{"compound": "(011) Ho₂Zn(SO₄)₂(TeO₃)₂ surface", "space_group": "P1̄, no. 2", "system": "O-terminated, with a half-occupied layer of S₂O₂, O, O and Ho beneath, from the bulk band edges", "method": "DFT (r2SCAN)", "remark": "4f levels left out", "surface electron affinity [eV]": 5.0}